crystal, symmetry, system, theory, result
CdInAsS, R3m, -, "r²SCAN+rVV10, quasi-harmonic to first order, at constant pressure, with the electrons' part, if any", C_p(300 K) from r2SCAN 94.0 J/(mol K)
Rb5ZnGeBr3, P21/m, -, "PET-MAD, harmonic, at constant volume, on a structure that the potential relaxed and DFT didn't", harmonic vibrational heat capacity at T = 298 K using a machine-learning force field (MLFF) 246 J/(mol K)
MgNb2Co2, P4/mbm, -, DFT (r2SCAN), energy above the convex hull 94 meV per atom; cohesive energy (E_coh) 4.81 eV per atom; electronic density of states at the Fermi level N(E_F) 0.47 per eV per atom; Sommerfeld parameter γ from the bare DOS at E_F 5.50 mJ/(mol K²); theoretical density 7.17 g/cm3
Y8Sn5Sb, I-4, -, DFT (r2SCAN), energy above the convex hull 21 meV per atom; cohesive energy (E_coh) 4.64 eV per atom; electronic density of states at the Fermi level N(E_F) 0.66 per eV per atom; Sommerfeld parameter γ from the bare DOS at E_F 21.8 mJ/(mol K²); theoretical density 5.92 g/cm3; formation energy E_f calculated with spin–orbit coupling (SOC) -0.937 eV per atom
Ti6C3N2, C2/m, -, PBEsol+DMFT, Sommerfeld coefficient γ 10.60 mJ/(mol K²)
intermetallic Ti4MoPd3, P4/mmm, -, DFT (r2SCAN), energy above the convex hull 55 meV per atom; cohesive energy (E_coh) 5.02 eV per atom; electronic density of states at the Fermi level N(E_F) 0.94 per eV per atom; Sommerfeld parameter γ from the bare DOS at E_F 17.60 mJ/(mol K²); theoretical density 8.00 g/cm3
intermetallic Mg4RhIrIn2, P-6m2, -, DFT (r2SCAN), energy above the convex hull 13 meV per atom; cohesive energy (E_coh) 3.42 eV per atom; electronic density of states at the Fermi level N(E_F) 0.51 per eV per atom; Sommerfeld parameter γ from the bare DOS at E_F 9.60 mJ/(mol K²); theoretical density 6.72 g/cm3; formation energy E_f calculated with spin–orbit coupling (SOC) -0.386 eV per atom
calcium manganese aluminum oxide (Ca2MnAlO6), P21/c, -, r²SCAN+U, energy above the convex hull 60 meV per atom; electronic density of states at the Fermi level N(E_F) 0.30 per eV per atom; Sommerfeld parameter γ from the bare DOS at E_F 7.0 mJ/(mol K²); theoretical density 4.16 g/cm3
intermetallic Hf2MoIn, Cmmm, -, PBEsol+DMFT, Sommerfeld coefficient γ 5.588 mJ/(mol K²)
titanium aluminum oxide (TiAlO3), R-3, under biaxial strain of +0.5% in the (0001) plane, PBEsol+DMFT, Sommerfeld coefficient γ 24.485 mJ/(mol K²)
Cu6GeNbS8, P63mc, -, DFT (r2SCAN), heat capacity C_v at 50 K 98 J/(mol K); heat capacity C_v at 100 K 211 J/(mol K); heat capacity C_v at 200 K 323 J/(mol K); heat capacity C_v at 298 K 360 J/(mol K); heat capacity C_v at 600 K 389 J/(mol K); heat capacity C_v at 1000 K 395 J/(mol K)
zirconium iron phosphide (ZrFe4P12), Im-3, -, DFT (r2SCAN), energy above the convex hull 68 meV per atom; cohesive energy (E_coh) 4.28 eV per atom; electronic density of states at the Fermi level N(E_F) 0.07 per eV per atom; Sommerfeld parameter γ from the bare DOS at E_F 2.9 mJ/(mol K²); theoretical density 4.95 g/cm3
LaTeF, P63/mmc, -, DFT (r2SCAN), phonon contribution to the entropy (T = 50 K) 14.4 J/(mol K); phonon contribution to the entropy (T = 100 K) 42.0 J/(mol K); phonon contribution to the entropy (T = 200 K) 83.7 J/(mol K); phonon contribution to the entropy (T = 298 K) 111.3 J/(mol K); phonon contribution to the entropy (T = 600 K) 162.3 J/(mol K); phonon contribution to the entropy (T = 1000 K) 200.1 J/(mol K)
niobium vanadium selenide (NbV2Se6), C2/m, -, r²SCAN+rVV10, energy above the convex hull 37 meV per atom; cohesive energy (E_coh) 4.54 eV per atom; electronic density of states at the Fermi level N(E_F) 0.50 per eV per atom; Sommerfeld parameter γ from the bare DOS at E_F 10.53 mJ/(mol K²); theoretical density 5.64 g/cm3
thallium barium neptunium oxide (Tl2BaNp3O12), R-3m, -, DFT (r2SCAN), energy above the convex hull 85 meV per atom; cohesive energy (E_coh) 5.52 eV per atom; electronic density of states at the Fermi level N(E_F) 0.60 per eV per atom; Sommerfeld parameter γ from the bare DOS at E_F 25.4 mJ/(mol K²); theoretical density 7.53 g/cm3; formation energy E_f calculated with spin–orbit coupling (SOC) -2.584 eV per atom
lanthanum bismuth oxide (La3BiO7), Cmcm, -, DFT (r2SCAN), heat capacity C_v at 50 K 53 J/(mol K); heat capacity C_v at 100 K 118 J/(mol K); heat capacity C_v at 200 K 196 J/(mol K); heat capacity C_v at 298 K 231 J/(mol K); heat capacity C_v at 600 K 262 J/(mol K); heat capacity C_v at 1000 K 270 J/(mol K)